DFT results

compound	space group	functional	result
Ti6AgSn	P-6m2	DFT (r2SCAN)	mean Bader charge (Ti) 0.59 e; mean Bader charge (Ag) -1.71 e; mean Bader charge (Sn) -1.81 e
Nb3Co4Ga2	P-3m1	DFT (r2SCAN)	mean Bader charge (Nb) 0.84 e; mean Bader charge (Co) -0.57 e; mean Bader charge (Ga) -0.12 e
ZnGa2Te2Se2	P1	r²SCAN+rVV10	mean Bader charge (Zn) 0.69 e; mean Bader charge (Ga) 0.88 e; mean Bader charge (Te) -0.48 e; mean Bader charge (Se) -0.75 e
CaCu3Ga2Nb2O12	Pn-3	r²SCAN+U	mean Bader charge (Ca) 1.61 e; mean Bader charge (Cu) 1.22 e; mean Bader charge (Ga) 2.04 e; mean Bader charge (Nb) 2.87 e; mean Bader charge (O) -1.26 e